crystal; symmetry; theory; result
CuMg3NiO5; #8; r2SCAN+U; "cell volume 186.2 Å³; number of formula units Z 2; volume per atom 9.310 Å³"
AlSb; F-43m; PET-MAD-S 1.6 (machine-learned potential); "cell volume 236.6 Å³; number of atoms in the cell 8"
PdPtTe4O10; #2; rVV10; "cell volume 244.0 Å³; number of formula units Z 1"
WSe2; #136; LDA; "cell volume 126.1 Å³; number of formula units Z 2"
Sc2FeAl4Ga2; #139; MS-PBEl; cell volume (18 atoms) 313.6 Å³
Zr2Mo2CN3; Imm2; SevenNet-l3i5 (machine-learned potential); "cell volume 189.0 Å³; number of formula units Z 2; volume per atom 11.81 Å³"
ordered Au2Sn0.5Si0.5Bi2; #6; PBEsol; "cell volume 251.0 Å³; number of atoms in the cell 10; volume per atom 25.10 Å³"
ordered W0.5Mo0.5; #227; HSE06; "cell volume 250.1 Å³; number of atoms in the cell 16"
Li2Ba2Cd; Immm; r2SCAN; "cell volume 356.4 Å³; number of formula units Z 2; volume per atom 35.64 Å³"
thenardite-type Cd2SiO4; -; revTPSS; "cell volume 706.2 Å³; number of atoms in the cell 56"
ScAl2B6; P6/mmm; HSE12s+SOC; "cell volume 79.84 Å³; number of formula units Z 1; volume per atom 8.871 Å³"
WTa2; #164; PBEsol; "cell volume 50.62 Å³; number of atoms in the cell 3"